* CuSnIrS4 in Imma: r²SCAN band center ε_5d − E_VBM of occupied Ir states -2.89 eV, S 3p electron count per atom (filled states) 4.6, band center ε_3p − E_VBM of occupied S states -3.91 eV
* AgSnO(AsO4) in C2/c, O 1s photoelectron line: HSE06 binding energy EB (E_VBM = 0) 528.43 eV